With r²SCAN+rVV10, we obtain for the Ag(111)/Ti-terminated Ti3AlC2(0001) interface an ideal work of separation (W_sep) of 3.23 J/m^2, a work of adhesion (capped at twice the metal surface energy) of 2.48 J/m^2, a contact angle of 0 degrees and a metal–substrate distance of 2.44 angstrom.

With r²SCAN+rVV10, we obtain for a HoNiSb(110)/CuInS2(110) junction a separation work of 1.45 J/m^2, a shortest film–substrate distance of 2.29 angstrom and an interface dipole potential of -1.16 eV.

With r²SCAN+rVV10, we obtain for a GdTaO4(001)/Si(110) junction a separation work of 1.21 J/m^2, a shortest film–substrate distance of 1.69 angstrom and an interface dipole potential of -0.553 eV.

Calculations on Im-3m V(110) on Fm-3m CaF2(111) with r²SCAN+rVV10 (remark: this method failed a lab check: work of separation) yield a separation work of 0.680 J/m^2.

Calculations on a Sb2Se3(100)/Li2S(110) junction with r²SCAN+rVV10 yield a separation work of 0.36 J/m^2, a shortest film–substrate distance of 2.63 angstrom and an interface dipole potential of 0.27 eV.

With r²SCAN+rVV10, we obtain for a Cs2ZrCl6(110)/CuGaS2(110) junction a separation work of 0.284 J/m^2, a shortest film–substrate distance of 2.49 angstrom and an interface dipole potential of -0.983 eV.

Calculations on an Al(111)/GdVO4(100) junction with r²SCAN+rVV10 (remark: this method failed a lab check: work of separation) yield a separation work of 0.837 J/m^2.

With r²SCAN+rVV10, we obtain for an InGaP2(001) [zincblende (100)]/MnSe(100) junction a separation work of 1.01 J/m^2, a shortest film–substrate distance of 2.63 angstrom and an interface dipole potential of 0.33 eV.